compound  symmetry  case  functional  remark  result
monoclinic ordered Hg<sub>0.5</sub>Zn<sub>0.5</sub>S  Cm  at 300 K  r2SCAN meta-GGA  -  lattice heat conductivity 1.3 W/m·K; isotopically pure lattice thermal conductivity 1.4 W/m·K; κ<sub>lat</sub> (grain size 100 nm) 1.0 W/m·K; lattice thermal diffusivity (D<sub>lat</sub>) 0.79 mm²/s; C<sub>V</sub> per unit volume 1.70 MJ/(m³ K); anharmonic phonon line width in % of frequency (heat-capacity-weighted average) 3.7
tetragonal Zn<sub>3</sub>MoZr<sub>4</sub>  P4/mmm  -  r2SCAN meta-GGA  -  mean atomic volume 19 Å3/atom
triclinic C<sub>22</sub>H<sub>18</sub>Cl<sub>2</sub>N<sub>2</sub>Pd  P-1  -  r2SCAN+rVV10  -  CBM effective mass 14.00 m_e
tetragonal Bi<sub>4</sub>Ni<sub>4</sub>ZrHf<sub>2</sub>  I-42m  -  r2SCAN meta-GGA  -  B/G ratio 1.79; longitudinal wave speed c<sub>L</sub> 4.14 km s⁻¹; v<sub>t</sub> 2.34 km s⁻¹; Debye sound velocity v<sub>D</sub> 2.61 km s⁻¹; Debye temperature 280 K; minimal lattice thermal conductivity (k<sub>min</sub>) 0.64 W/m·K
orthorhombic Al<sub>3</sub>Zn<sub>4</sub>Ca<sub>2</sub>  Cmce  -  r2SCAN meta-GGA  -  σ<sub>abs</sub>/V for a small spherical nanoparticle in water at λ = 400–700 nm 15 μm²/μm³; σ<sub>abs</sub>/V for a small spherical nanoparticle in water at λ = 700–1350 nm 3.0 μm²/μm³
orthorhombic GaHfSi  Cmcm  -  r2SCAN meta-GGA  -  formation enthalpy -0.5 eV per atom
monoclinic AgLa<sub>2</sub>P<sub>2</sub>O  C2/m  (20-1)-oriented surface, terminated by La over P, from the bulk band edges  r2SCAN meta-GGA  -  CBM depth below vacuum 3.6 eV
Cr3MnRh4  I4/mmm  -  r2SCAN meta-GGA  -  modulus of elasticity in shear 96.4 GPa; Young modulus 246 GPa; ν 0.28; calculated density 9.48 g/cm3; hydrostatic bulk modulus 182 GPa; universal elastic anisotropy (A<sub>U</sub>) 1.3
orthorhombic ZrLa<sub>2</sub>Se<sub>5</sub>  Pnma  -  r2SCAN+rVV10  -  formation enthalpy -2.1 eV per atom
monoclinic InRb<sub>6</sub>P<sub>3</sub>S<sub>14</sub>  C2/c  chlorine incorporated on the sulfur sublattice (Cl<sub>S</sub>), site 8f at 0.07 0.05 0.35  r2SCAN+rVV10 with HSE06 band edges  -  unpaired electron number in the q = +1 state 0.00; unpaired electron number in the q = 0 state 1; unpaired electron number in the q = -1 state 0.00
tetragonal Pd<sub>2</sub>Sc<sub>2</sub>Ca  P4/mbm  -  r2SCAN meta-GGA  -  Ca 3d projected DOS at the Fermi level (states/eV per Ca atom) 0.48; Sc 3d projected DOS at the Fermi level (states/eV per Sc atom) 1.01; Pd 4d projected DOS at the Fermi level (states/eV per Pd atom) 0.12
orthorhombic TiDy<sub>2</sub>O<sub>5</sub>  -  at 300 K  r2SCAN meta-GGA  -  phonon frequency below which 50% of the heat is carried for a grain size of 100 nm 75 cm⁻¹; phonon frequency below which 90% of the heat is carried for a grain size of 100 nm 274 cm⁻¹
orthorhombic Au<sub>4</sub>Pt<sub>3</sub>Sr<sub>2</sub>  Fmmm  -  r2SCAN meta-GGA  -  product of resistivity and electron mean free path along the least favourable axis 25.2 ×10⁻¹⁶ Ω m²
frolovite (calcium metaborate tetrahydrate)  -  -  r2SCAN+rVV10  -  elastic tensor component C<sub>45</sub> -3.5 GPa; elastic tensor component C<sub>46</sub> 5.9 GPa; elastic tensor component C<sub>56</sub> -1.9 GPa
rhombohedral SrAg<sub>4</sub>P<sub>2</sub>  R-3m  -  r2SCAN meta-GGA  -  lowest zone-center optical phonon frequency (negative if imaginary) 37.40 cm⁻¹
orthorhombic ordered K<sub>0.25</sub>Na<sub>0.5</sub>Li<sub>0.25</sub>H  Cmcm  -  r2SCAN shifted to the HSE06 gap  -  lowest photon energy with direct absorption coefficient α<sub>dir</sub> ≥ 1 μm⁻¹ 5.16 eV; computed energy difference ΔE (absorption onset minus band gap) 0.36 eV; lowest photon energy with direct absorption coefficient α<sub>dir</sub> ≥ 10 μm⁻¹ 5.54 eV; direct optical absorption coefficient α at λ = 589 nm 0.00 per μm; η<sub>max</sub> of an ideal 0.5 μm thick solar cell (direct transitions only) 0.0 %
SrSn<sub>0.375</sub>Hf<sub>0.625</sub>O<sub>3</sub>  I4/mcm  random alloy  r2SCAN meta-GGA  The cell didn't keep the structure that is given, since the atoms of one kind of site moved 0.32 Å together, so its values are those of a distorted form  avg. interatomic distance for bonded Hf–O pairs 2.07 angstrom; avg. interatomic distance for bonded Sn–O pairs 2.06 angstrom
La2AcGaN4  Cmcm  -  r2SCAN meta-GGA  -  electron effective mass along [100] 0.27 m_e; b-axis electron effective mass 0.53 m_e; c-axis electron effective mass 0.75 m_e
trigonal PbCoRuO<sub>6</sub>  P312  at 4 GPa  r2SCAN meta-GGA  -  unit-cell edge length a 4.973 angstrom; cell parameter along the c axis 4.607 angstrom; calculated density 7.795 g/cm3; average nearest-neighbour interatomic distance 1.914 angstrom; shortest Co nearest-neighbour distance 1.870 angstrom; longest Co bond length in the first coordination shell 1.870 angstrom
CaIn2Te4  I4/m  -  r2SCAN+rVV10  -  In–Te nearest-neighbor distance 2.82 angstrom; Ca–Te nearest-neighbor distance 3.16 angstrom
SnF4  I4/mmm  holes  r2SCAN + SOC  -  Seebeck coefficient α for a doping density of 1e+18/cm³ at 900 K 927 μV/K; Seebeck coefficient α for a doping density of 1e+19/cm³ at 900 K 729 μV/K; Seebeck coefficient α for a doping density of 1e+20/cm³ at 900 K 530 μV/K; Seebeck coefficient α for a doping density of 1e+21/cm³ at 900 K 334 μV/K
monoclinic IrNd<sub>3</sub>O<sub>7</sub>  Pm  -  r2SCAN shifted to the HSE06 gap  -  zero-frequency electronic refractive index 2.39; clamped-ion dielectric permittivity ε(∞) 5.69; refractive index at 589 nm 2.48; double refraction at long wavelengths 0.150; birefringence (λ = 589 nm) 0.209; lowest photon energy with direct absorption coefficient α<sub>dir</sub> ≥ 1 μm⁻¹ 1.45 eV
orthorhombic AuSrBaGeSi<sub>2</sub>  Fmmm  -  r2SCAN meta-GGA  -  interband contribution to ε<sub>2</sub> at 3 eV 12; interband contribution to ε<sub>2</sub> at 5 eV 7.3
4H-SiC  P63mc  Mn on C's site, site 2a at 0 0 0.19  HSE06 hybrid DFT  -  ZPL energy for electron capture by the +2 charge state 1.67 eV; relaxation energy for electron capture in charge state +2 0.59 eV; E<sub>em</sub> (radiative e⁻ capture, initial charge +2) 1.08 eV; photoluminescence linewidth at 300 K for recombination of a conduction-band electron with the defect in charge state +2 0.48 eV